Calculated properties

At the DFT (r2SCAN) level, La2NiRh in Fm-3m shows a ΔH_f of -0.44 eV atom⁻¹.

At the r2SCAN + SOC level, CaPaTaS6 in P-31c shows a spin splitting of the valence band of 0.00 meV, a linear spin-splitting coefficient for holes of 0.00 eV Å, a CB spin splitting of 0.00 meV and a spin-splitting coefficient α for conduction electrons of 0.00 eV Å.

At the DFT (r2SCAN) level, MnPdSb4 in P2/m shows a V/N of 24.1 Å3/atom.

At the DFT (r2SCAN) level, CuAlGeS4 in I-4 shows a distance to the convex hull of 3 meV per atom, an atomization energy per atom of 4.04 eV atom⁻¹ and a density ρ of 3.44 g/cm3. When CuAlGeS4 (tetragonal) is measured, the density is 3.4 g/cm³ (calculated from lattice parameters, X-ray).

At the DFT (r2SCAN) level, TlZrTaO6 in P42nm shows an electron effective mass of 0.86 m0.

According to DFT (r2SCAN), ZrNbNi6 in P-6m2 has a real relative permittivity (n² − k²) at 633 nm of 13 and an imaginary part of the dielectric constant at a wavelength of 633 nm of 43.

According to DFT (r2SCAN), Mg2(AsO4)F in Cc has a V/N of 11.7 Å3/atom.

At the DFT (r2SCAN) level, VFe6Al5 in P2/m shows a fractional change in magnetic moment per fractional change in volume of 3.32 and an inverse volume compressibility of 114 GPa.

At the r2SCAN+rVV10 level, KHCO3 in P21/c shows a stiffness coefficient c44 of 10.0 GPa, a stiffness coefficient c55 of 24.5 GPa, a stiffness coefficient c66 of 12.6 GPa, a stiffness coefficient c15 of -9.2 GPa, a stiffness coefficient c25 of -7.7 GPa and a stiffness coefficient c35 of -23.2 GPa.

According to r2SCAN+U, LaMn3Ti4O12 in Im-3 has a ΔH_f of -3.00 eV atom⁻¹.

According to DFT (r2SCAN), Ag3B5O9 in P2_12_12_1 has a linear pressure coefficient of E_g of 21.8 meV/GPa, a calculated change in band gap per unit volumetric strain of -1.74 eV, a calculated volume deformation potential of the minimum direct band gap of -1.59 eV and an inverse volume compressibility of 79.7 GPa.

According to hybrid DFT (HSE06), HgP2 in P6_3/mmc (remark: doubtful: it relaxed to a cell whose proportions differ from the given one's by over 8%) has a ΔH_f of 0.02 eV atom⁻¹.

At the BLYP level, RbTlSc2S4 in P-6m2 shows a calculated minimum direct band gap of 2.110 eV.

According to DFT (r2SCAN), Yb2Ru3RhSi4 in P-4m2 has an Yb 5d contribution to N(E_F) in states per eV per Yb atom of 0.55, an Yb 4f contribution to N(E_F) in states per eV per Yb atom of 3.26, a Ru 4d contribution to N(E_F) in states per eV per Ru atom of 0.66, a Rh 4d contribution to N(E_F) in states per eV per Rh atom of 0.26 and a Si 3p contribution to N(E_F) in states per eV per Si atom of 0.20.

According to DFT (PBEsol), Ca2LaPt2PdSn3 in Amm2 has a softest optical mode frequency at q = 0 (negative if unstable) of 71.10 cm^-1.

At the r2SCAN+rVV10 level, Sc5SbTe5 in C2/m shows an unscreened plasma energy of the conduction electrons of 3.13 eV, a minimum Drude plasma frequency over polarization directions of 2.75 eV, a lowest plasmon energy of 16.48 eV, a fraction of incident sunlight absorbed by an opaque specimen of 64 %, a visible light transmission (VLT) through a 10 nm film of 42 % and a width of the hyperbolic region of 0.00 eV.

At the DFT (r2SCAN) level, AgAlSe2 in R-3m (on the lattice of AgAlS2) shows a softest optical mode frequency at q = 0 (negative if unstable) of -30.06 cm^-1, an average ε_∞ of 7.471 and an orientationally averaged refractive index in the long-wavelength limit of 2.733. Experimentally, unstrained AgAlSe2 (chalcopyrite, I-42d) has a refractive index of 2.47.

According to DFT (r2SCAN), ScAlCO in R-3m (temperature: 300, carriers: holes, doping: 19) has an AMSET peak σS² along the most favorable axis divided by σS² along the least favorable axis at equal p-type doping and 300 K of 378.8, a peak p-type ZT at room temperature with an assumed lattice thermal conductivity of 0.52, a hole deformation potential of 4.8 eV, a high-frequency dielectric constant ε_∞ used in the AMSET calculation of 7.8 and a static relative permittivity supplied to AMSET of 21.8.

According to DFT (r2SCAN), Sc4Zn3Ga in R-3m has a V_zz at the Ga nucleus of -0.18 ×10²¹ V/m², an asymmetry parameter η of the Ga EFG tensor of 0.00, a magnitude of C_Q(Ga) of 0.735 MHz and a frequency of the uppermost Ga NQR line of 0.367 MHz.

According to DFT (r2SCAN), V3N2 in R-3c has a phonon contribution to the Helmholtz free energy (T = 50 K) of 73 meV per atom, a phonon contribution to the Helmholtz free energy (T = 100 K) of 72 meV per atom, a phonon contribution to the Helmholtz free energy (T = 200 K) of 66 meV per atom, a phonon contribution to the Helmholtz free energy (T = 298 K) of 53 meV per atom, a phonon contribution to the Helmholtz free energy (T = 600 K) of -21 meV per atom and a phonon contribution to the Helmholtz free energy (T = 1000 K) of -174 meV per atom.

At the r2SCAN+U+rVV10 shifted to the HSE06 gap level, Tl2AgCrCl6 in C2/m shows a refractive index n (λ → ∞) of 2.13, a high-frequency dielectric constant of 4.52, a refractive index n (λ = 589 nm) of 2.24, a birefringence in the long-wavelength limit of 0.018, a birefringence at 589 nm of 0.026 and an Abbe number V_d of 11.

According to hybrid DFT (HSE06), AgBiPtS3 in P2_12_12_1 has a calculated E_g^dir of 1.51 eV, a calculated fundamental gap including spin–orbit effects of 1.18 eV and a calculated direct band gap with SOC of 1.18 eV.

According to r2SCAN+D3(BJ), LaLuO3 in P-6m2 has an electron effective mass of 0.53 m0.

At the DFT (r2SCAN) level, the carbon-carbon pair (CP–CP) in InP (remark: at or just beyond a band edge in HSE06) shows a (4+/2+) thermodynamic transition level above the valence band edge of -0.39 eV.